Computed values

According to DFT (r2SCAN), Sn substituting for As in BaTiAs2O8 [P-3] (1 in 6) has a lattice constant a of 5.185 Å, a lattice constant c of 7.522 Å, a mean distance from the doped site to its 4 nearest neighbours of 1.943 Å and a change in volume per atom of 1.441 %.
According to r2SCAN+rVV10, BaIn2Te4 [#66] has a highest phonon frequency of 196 cm-1, a mean phonon frequency of 98 cm-1, a Debye temperature of the mean phonon frequency of 187 K, a widest phonon gap of 0 cm-1, a zero point energy of 18.2 meV/atom and an isochoric specific heat at 298 K of 0.194 J/(g K).
According to DFT (r2SCAN), Zr3NiPd3As4 [#6] has a field gradient Vzz (Ni) of -2.00 ×10²¹ V/m², a field gradient's asymmetry (Ni) of 0.34, a quadrupole coupling size (Ni) of 7.84 MHz and a highest NQR line (Ni) of 4.00 MHz.
According to r2SCAN+U, NiCrTeO6 [#163] (remark: has imaginary modes; without LO-TO splitting) has a highest zone-center phonon frequency of 704 cm-1.
According to DFT (LDA), MoSnO2 [C2/m] (remark: doubtful: it includes the strain energy of another functional's geometry) has a formation energy of -1.2 eV/atom.
According to r2SCAN+U, CaFe2F10 [#7] has a volume of 14 Å³/atom.
At the DFT (r2SCAN) level, Ca3AlO(100) surface [#221] (CaAl-terminated, with Ca2O beneath) shows a work function of 3.1 eV.
According to PBEsol+DMFT, Y2MnRu2 [#71] has a largest lasting moment of a d shell in the paramagnet of 3.545 μB and a largest instantaneous moment of a d shell of 3.715 μB.
At the hybrid DFT (HSE06) level, F substituting for Te in SrCaTeSe [#160] shows a transition level above valence band (+1/0) of 2.31 eV and a transition level below conduction band (+1/0) of 0.11 eV.
According to r2SCAN+SOC, p-type transport in PtS-type platinous oxide (remark: The undoped crystal's own electrons and holes change the coefficient by 10 μV/K or more up to 10²⁰ per cm³ at 300 K, up to 10²¹ at 600 K and up to 10²¹ at 900 K, and the second set's often at heavier doping and lower temperature too. Those values hang on the overlap, and on giving electrons and holes the same relaxation time. r2SCAN can close a real gap) has a Seebeck coefficient at 600 K (doping 1e+18 per cm³) of 50 μV/K, a Seebeck coefficient at 600 K (doping 1e+19 per cm³) of 52 μV/K, a Seebeck coefficient at 600 K (doping 1e+20 per cm³) of 72 μV/K and a Seebeck coefficient at 600 K (doping 1e+21 per cm³) of 125 μV/K.
At the HSE06+SOC level, p-type transport in ordered BaSe0.75S0.25 [#166] shows a Seebeck coefficient at 900 K (doping 1e+18 per cm³) of 717 μV/K, a Seebeck coefficient at 900 K (doping 1e+19 per cm³) of 519 μV/K, a Seebeck coefficient at 900 K (doping 1e+20 per cm³) of 325 μV/K and a Seebeck coefficient at 900 K (doping 1e+21 per cm³) of 154 μV/K.
According to DFT (r2SCAN), YPtAu2 [#63] has an interband ε2 (0.5 eV) of 62, an interband ε2 (0.75 eV) of 35, an interband ε2 (1 eV) of 27, an interband ε2 (1.25 eV) of 30, an interband ε2 (1.5 eV) of 24 and an interband ε2 (2 eV) of 18.
According to DFT (r2SCAN), Sc2IrZn [P4/mmm] has a states at the Fermi level per eV per atom of its element (Sc 3d) of 0.48, a states at the Fermi level per eV per atom of its element (Ir 5d) of 0.17 and a states at the Fermi level per eV per atom of its element (Zn 3d) of 0.013.
According to PET-OMat-S+D3(BJ) (machine-learned potential), a neutral Sc-on-Sb antisite (site 3 of 3) in ScSb3Se6 [P1] (30-atom cell, from the pure elements) has a formation energy of -3.6 eV.
According to DFT (r2SCAN), Ba4Rh2In3 [#12] has an elastic constant (C11) of 42.2 GPa, an elastic constant (C12) of 27.8 GPa, an elastic constant (C13) of 14.8 GPa, an elastic constant (C22) of 53.6 GPa, an elastic constant (C23) of 23.8 GPa and an elastic constant (C33) of 42.7 GPa.
At the r2SCAN+rVV10 level, LuHI2 [#194] shows an electron mass (in the ab plane) of 1.1 m_e and an electron mass (along c) of 0.41 m_e.
At the r2SCAN+U level, PaPu6O12 [R-3] shows a nearest neighbours (Pa–O) of 2.19 Å and a nearest neighbours (Pu–O) of 2.30 Å.
At the PET-OMat-S (machine-learned potential) level, Ba2H2BrCl3 [Pm] shows a shear modulus (Hill average) of 9.26 GPa, a Young's modulus (Hill average) of 24.94 GPa, a highest zone-centre vibration of the computed cell of 4263 cm⁻¹, an energy of mixing from BaHBr2 and BaHCl2 in the P2/m structure of 6.398 meV/atom, a Poisson's ratio (Hill average) of 0.347 and a longitudinal speed of sound in a polycrystal of 3.327 km/s.
At the r2SCAN with HSE06 band edges level, the Si(111)/Ni2Si interface, with segregated Hf (remark: this method failed its lab check) shows an electron barrier of 0.35 eV and a hole barrier of 0.77 eV.
At the DFT (r2SCAN) level, NiPt4Zn5 [P4/mmm] shows a reflectance (450 nm) of 51 %, a reflectance (550 nm) of 58 %, a reflectance (633 nm) of 61 % and a reflectance (650 nm) of 61 %.
At the r2SCAN+U+rVV10 level, WOI3 [#136] shows a rms displacement at 298 K (W, c) of 0.063 Å, a rms displacement at 298 K (W, perpendicular to c) of 0.112 Å, a rms displacement at 298 K (O, c) of 0.064 Å, a rms displacement at 298 K (O, perpendicular to c) of 0.123 Å, a rms displacement at 298 K (I, c) of 0.114 Å and a rms displacement at 298 K (I, perpendicular to c) of 0.129 Å.
According to DFT (r2SCAN), dihafnium silicide [#189] has an electrons per atom (filled shells, Hf 5d) of 3.1, a band centre from the Fermi level (filled shells, Hf 5d) of -1.84 eV, an electrons per atom (filled shells, Si 3p) of 3.0 and a band centre from the Fermi level (filled shells, Si 3p) of -2.96 eV.
At the r2SCAN+rVV10 level, CsMnAmSe3 [#63] shows a sizes of spin moments (with spin-orbit coupling, Mn) of 4.12 μB and a sizes of spin moments (with spin-orbit coupling, Am) of 5.74 μB.
According to DFT (r2SCAN), FePd2Pt [#11] has a sizes of spin moments (with spin-orbit coupling, Fe) of 3.50 μB, a sizes of spin moments (with spin-orbit coupling, Pd) of 0.30 μB, a sizes of spin moments (with spin-orbit coupling, Pt) of 0.45 μB and a net spin moment (with spin-orbit coupling) of 4.43 μB per formula unit.
According to r2SCAN+rVV10, Ba2IrCuN [#123] has a mean Bader charge (Ba) of 1.22 e, a mean Bader charge (Ir) of -0.34 e, a mean Bader charge (Cu) of -0.82 e and a mean Bader charge (N) of -1.29 e.
According to HSE06 with r2SCAN's spin-orbit shift, 1L-InSe/1L-CdI2 has a calculated lower sheet's gap of 3.116 eV and a calculated upper sheet's gap of 2.388 eV.
At the r2SCAN+rVV10 with HSE06 band edges level, a cubic LiF(100)/cubic ErNiSb(100) heterostructure (remark: 4f levels left out) shows a valence offset (film less substrate) of -6.79 eV and a conduction offset (film less substrate) of 4.66 eV.
According to DFT (r2SCAN), Y2CoRuAl [Imm2] (remark: metallic, and in good metals electrons carry most of the heat) has a bulk over shear modulus of 2.57, a longitudinal sound speed of 4.80 km/s, a transverse sound speed of 2.43 km/s, a mean sound speed of 2.72 km/s, a Debye temperature of 301 K and a minimum lattice thermal conductivity of 0.74 W/(m K).
At the DFT-PBEsol level, Sr2AuN [R-3m] shows an elastic constant C33 of 90.17 GPa, an elastic constant C44 of 29.05 GPa, a Poisson's ratio (Hill average) of 0.279, a longitudinal speed of sound in a polycrystal of 3.458 km/s, a transverse speed of sound in a polycrystal of 1.915 km/s and an elastic Debye temperature of 222.3 K.
At the DFT (r2SCAN) level, Y2ScIn [#123] shows a mean Bader basin volume (Y) of 21.9 Å³, a mean Bader basin volume (Sc) of 21.6 Å³ and a mean Bader basin volume (In) of 43.1 Å³.
According to DFT (r2SCAN), Si2SeS3 [C2/c] has a density of 2.55 g/cm³ and a cohesive energy of 4.11 eV/atom.
At the AM05 level, Ta3B2 [#127] shows a formation energy of -0.7 eV/atom.